Simulation summary

At the r2SCAN meta-GGA level, BaAlGeH [P3m1] shows a volume of the unit cell (Z = 1) of 86.08 Å³.

According to MACE-MPA-0 (machine-learned potential), Sn3ZrO [Pm-3m] has a volume of the unit cell (Z = 1) of 103.5 Å³.

According to r2SCAN+U, CuNi2O3 [C2/m] has a volume of the unit cell (Z = 2) of 112.8 Å³.

According to HSE06 hybrid DFT, Y₂Ni₃SnGe₄ [P4̄m2] has a volume of the unit cell of 170.9 Å³ and a number of atoms in the cell of 10.

According to GFN1-xTB (tight binding), Ag₈Sn [I4/mmm] has a volume of the unit cell (Z = 2) of 330.0 Å³.

At the r2SCAN+rVV10 level, RbGeCl3 [R3m] shows a volume of the unit cell (hexagonal axes) of 442.2 Å³ and a number of formula units Z of 3.

At the HISS level, Zr₃Pt₄Sb₄ [I4̄2m] shows a volume of the unit cell (22 atoms) of 500.2 Å³.

According to optB88-vdW, Rb₂NaRhI₄Br₂ [C2/m] has a volume of the unit cell of 739.2 Å³, a number of formula units Z of 2 and a volume per atom of 36.96 Å³.

At the r2SCAN meta-GGA level, La3Mg3In8 [Immm] shows a volume of the unit cell of 736.1 Å³ and a number of formula units Z of 2.

At the r2SCAN meta-GGA level, RbLiFeTe2 [I-4m2] shows a volume of the unit cell (10 atoms) of 298.7 Å³.

At the rev-vdW-DF2 level, ZrTa₂Se₄Te₂ [P3m1] shows a volume of the unit cell of 218.7 Å³, a number of formula units Z of 1 and a volume per atom of 24.30 Å³.

According to r2SCAN+rVV10, tetragonal GeO₂ has a volume of the unit cell (6 atoms) of 55.50 Å³.

At the PET-MAD-S 1.6 (machine-learned potential) level, Ga2AlAs2Sb [I-4m2] shows a volume of the unit cell of 297.4 Å³, a number of formula units Z of 2 and a volume per atom of 24.78 Å³.

At the r2SCAN meta-GGA level, Nb₂Mn₂FeSi [Cmcm] shows a volume of the unit cell (Z = 4) of 326.9 Å³ and a volume per atom of 13.62 Å³.

At the DFT (PBEsol) level, InCu2 [P-3m1] shows a volume of the unit cell (Z = 1) of 45.98 Å³.

According to r2SCAN+U, Sr7CuTa4V4O24 [P1] has a volume of the unit cell of 494.4 Å³ and a number of atoms in the cell of 40.

According to DFT (PBEsol), ordered TaW₀.₅Mo₀.₅ [Immm] has a volume of the unit cell of 131.5 Å³ and a number of atoms in the cell of 8.

According to r2SCAN meta-GGA, Mn5Sb4 [I4/m] has a volume of the unit cell of 404.8 Å³ and a number of atoms in the cell of 18.

At the DFT (PBEsol) level, ScKS2O8 [C2/m] shows a volume of the unit cell of 357.2 Å³ and a number of atoms in the cell of 24.

According to r2SCAN meta-GGA, NaMnTiF₆ [P4₂nm] has a volume of the unit cell of 233.3 Å³, a number of formula units Z of 2 and a volume per atom of 12.96 Å³.

According to PET-OMat-S+D3(BJ) (machine-learned potential), Zn₂Al₂S₅ [P3̄m1] has a volume of the unit cell of 153.9 Å³ and a number of formula units Z of 1.

According to HSE06 hybrid DFT, CaSi₂O₅ [Pbam] has a volume of the unit cell (Z = 4) of 304.6 Å³ and a volume per atom of 9.520 Å³.

According to r2SCAN meta-GGA, Ag₃Ga₂BiSe₆ [C2/m] has a volume of the unit cell of 523.5 Å³ and a number of formula units Z of 2.

According to vdW-DF3-opt2, HfTe₂ [P6₃mc] has a volume of the unit cell (Z = 2) of 182.1 Å³ and a volume per atom of 30.35 Å³.